First-principles data

Task: estimate the r2SCAN meta-GGA result for triclinic K5Li15Si5O19(O2) (P1).
Answer: volume of the conventional unit cell 499.6 Å³ and number of atoms in the cell 46

Q: What does DFT-LDA give for SrCu2Ga (C2/m)?
A: The cell volume V is 156.4 Å³ and the number of atoms in the cell is 8.

Q: What does PET-OMat-S (machine-learned potential) give for MoNi5 (P-62m)?
A: The unit cell volume (6 atoms) is 68.83 Å³ and the volume per atom is 11.47 Å³.

Task: estimate the r2SCAN meta-GGA result for monoclinic LaCuF5 (C2/c).
Answer: unit cell volume 452.2 Å³, number of formula units Z 4 and volume per atom 16.15 Å³

Task: estimate the PET-MAD-S 1.6 (machine-learned potential) result for monoclinic TiVTa2C4 (P2/m).
Answer: unit-cell volume (Z = 1) 82.63 Å³

Q: What does r2SCAN meta-GGA give for tetragonal Hf2As (I4/mmm)?
A: The unit-cell volume is 227.5 Å³ and the number of atoms in the cell is 12.

Task: estimate the r2SCAN meta-GGA result for tetragonal SrCuZn (P4/nmm).
Answer: unit cell volume 141.0 Å³, number of atoms in the cell 6 and volume per atom 23.50 Å³

Q: What does rev-vdW-DF2 give for HoAlGe (Cmcm)?
A: The volume of the conventional unit cell (Z = 4) is 238.3 Å³.

Task: estimate the r²SCAN+rVV10 result for Ca35RuN12Te18 (P1).
Answer: cell volume V (Z = 1) 1614 Å³ and volume per atom 24.45 Å³

Task: estimate the r2SCAN meta-GGA result for orthorhombic GdNbVN4 (Cmc21).
Answer: unit cell volume (Z = 4) 317.5 Å³

Q: What does DFT (PBE) give for cubic antiperovskite Cu3PdN?
A: The unit cell volume is 58.40 Å³ and the number of formula units Z is 1.

Q: What does r²SCAN+D3(BJ) give for monoclinic VSSe (Cm)?
A: The unit cell volume is 338.8 Å³, the number of formula units Z is 6 and the volume per atom is 18.82 Å³.

Q: What does SevenNet-0 (machine-learned potential) give for Cr3Si-type V3Pt?
A: The unit-cell volume is 111.9 Å³ and the number of formula units Z is 2.

Q: What does r2SCAN meta-GGA give for monoclinic IrNiAg3Ru2 (Cm)?
A: The cell volume V is 210.0 Å³ and the number of atoms in the cell is 14.

Task: estimate the SOGGA result for Pb4Cd2Se3Te3 (Cm).
Answer: unit-cell volume (24 atoms) 677.1 Å³

Task: estimate the SevenNet-l3i5 (machine-learned potential) result for monoclinic Li4RuIrO6 (C2).
Answer: unit cell volume 224.2 Å³ and number of atoms in the cell 24